DFT results

Task: estimate the r2SCAN result for CuAgGeS2Te (Cm) (+1.5% biaxial strain in the (010) plane).
Answer: longest Ge bond length in the first coordination shell 2.252 angstrom and (010) out-of-plane strain -1.124 %